DFT results

- Ba2NbO6Zr (Fm-3m): MACE-MPA-0 (machine-learned potential) conventional cell volume 594.5 Å³, number of formula units Z 4
- In2Ta3V3 (I4mm): DFT (r2SCAN) conventional cell volume (Z = 2) 273.4 Å³
- BiCl6Y (P4/mmm): PET-MAD-S 1.6 (machine-learned potential) conventional cell volume (Z = 1) 305.2 Å³, volume per atom 38.15 Å³
- CdI2-type titanium(IV) telluride: r2SCAN+rVV10 conventional cell volume 81.96 Å³, number of atoms in the cell 3, volume per atom 27.32 Å³
- AlB2-type scandium diboride (P6/mmm): rSCAN conventional cell volume 29.97 Å³, number of atoms in the cell 3
- Hf2S4Se2Zr (P3m1): r2SCAN+D3(BJ) conventional cell volume 210.7 Å³, number of formula units Z 1
- ZnGa5Al4 (C2/m): DFT (r2SCAN) conventional cell volume (Z = 2) 356.0 Å³, volume per atom 17.80 Å³
- Ac2Lu2STe5 (Cm): BEEF-vdW conventional cell volume 674.1 Å³, number of formula units Z 2, volume per atom 33.71 Å³
- cubic cesium strontium chloride: DFT (r2SCAN) conventional cell volume (Z = 1) 182.2 Å³
- Cs2F6IrK (Fm-3m): PET-MAD-S 1.6 (machine-learned potential) conventional cell volume 754.0 Å³, number of atoms in the cell 40
- MoPd8 (I4/mmm): SevenNet-0 (machine-learned potential) conventional cell volume 278.0 Å³, number of formula units Z 2
- wurtzite gallium monoarsenide: PW91 conventional cell volume 95.57 Å³, number of formula units Z 2
- RuTa6W5 (Immm): DFT (r2SCAN) conventional cell volume 398.4 Å³, number of formula units Z 2
- PtTa2 (I4/mmm): MS0 conventional cell volume (6 atoms) 98.56 Å³
- Sc2Ge2O7 (Fd-3m): hybrid DFT (HSE06) conventional cell volume (Z = 8) 881.8 Å³
- Sc2CrMn2Fe (C2/m): DFT (PBEsol) (remark: doubtful) conventional cell volume (12 atoms) 163.3 Å³
- LaRu2Si (Cmcm): PET-MAD-S 1.6 (machine-learned potential) conventional cell volume (Z = 4) 304.7 Å³
- Mg3MoRh6W2 (Cmmm): hybrid DFT (HSE06) conventional cell volume 349.7 Å³, number of atoms in the cell 24
- RuIr3O8 (R-3): DFT (PBE) conventional cell volume (hexagonal axes) 356.8 Å³, number of formula units Z 3
- LiLa2AsO6 (C2/m): DFT (r2SCAN) conventional cell volume (Z = 2) 228.2 Å³
- Co5IrRh2 (C2221): PET-OMat-S (machine-learned potential) conventional cell volume 389.8 Å³, number of atoms in the cell 32, volume per atom 12.18 Å³
- In3Mo8O8 (P63/m): DFT (r2SCAN) conventional cell volume (Z = 2) 536.2 Å³
- AlLaSe2 (Pmn21): DFT (r2SCAN) conventional cell volume 196.3 Å³, number of formula units Z 2
- Fe3Ni2 (Immm): MACE-MPA-0 (machine-learned potential) conventional cell volume (Z = 2) 115.3 Å³